According to r2SCAN+rVV10, Pb8Te (space group I4/mmm, no. 139) has a unit cell volume (Z = 2) of 548.6 Å³ and a volume per atom of 30.48 Å³. At the N12 level, CuInSe (space group R-3m, no. 166) shows a unit cell volume (hexagonal axes, Z = 12) of 866.6 Å³ and a volume per atom of 24.07 Å³. According to PBE+D3(BJ), MoSeTe (space group P-3m1, no. 164) has a cell volume of 131.3 Å³ and a number of atoms in the cell of 6. At the rVV10 level, S7SeSn2Ta2 (space group P3m1, no. 156) shows a unit cell volume of 265.7 Å³, a number of formula units Z of 1 and a volume per atom of 22.14 Å³. At the DFT (r2SCAN) level, zinc-blende CdSe (space group F-43m) shows a volume of the unit cell of 230.5 Å³ and a number of formula units Z of 4. At the DFT (r2SCAN) level, Mg3Te4Y (space group Cmmm, no. 65) shows a unit-cell volume (16 atoms) of 441.4 Å³ and a volume per atom of 27.59 Å³. According to PET-OMAD-S (machine-learned potential), BaGa2Se2Te2 (space group Cccm) has a unit cell volume of 881.0 Å³ and a number of atoms in the cell of 28. At the PET-OMAD-S+D3(BJ) (machine-learned potential) level, LiAsBr4 (space group C2/m) shows a unit-cell volume of 291.4 Å³ and a number of formula units Z of 2. According to PET-OMat-S (machine-learned potential), O6Sc2SrTi (space group P-3m1, no. 164) has a volume of the unit cell (Z = 1) of 133.0 Å³ and a volume per atom of 13.30 Å³. At the DFT (r2SCAN) level, Zr3TlS (space group Cmcm) shows a cell volume (Z = 4) of 425.0 Å³. According to DFT (r2SCAN), Mg2S6SbTl3 (space group C2/m, no. 12) has a volume of the conventional unit cell of 558.2 Å³, a number of atoms in the cell of 24 and a volume per atom of 23.26 Å³. According to DFT (r2SCAN), Cr2K3NpS6 (space group C2/m, no. 12) has a conventional cell volume of 542.2 Å³, a number of formula units Z of 2 and a volume per atom of 22.59 Å³. According to PET-MAD-S 1.6 (machine-learned potential), AsIn5N4 (space group Imm2, no. 44) has a unit cell volume (Z = 2) of 350.5 Å³. At the DFT (r2SCAN) level, LiAl(SeO3)2 (space group P3) shows a unit-cell volume of 124.9 Å³, a number of atoms in the cell of 10 and a volume per atom of 12.49 Å³. At the DFT-PBEsol level, wurtzite SiGe (space group P63mc) shows a cell volume V of 85.69 Å³, a number of formula units Z of 2 and a volume per atom of 21.42 Å³. At the vdW-DF-cx level, AsInTe3 (space group R3m, no. 160) shows a unit-cell volume (hexagonal axes, Z = 3) of 429.3 Å³.